compound; space group; functional; unit cell volume (16 atoms) [Å³]; volume per atom [Å³]
Hf₃Ir₅; Pbam, No. 55; PBEsol; 257.6; 16.10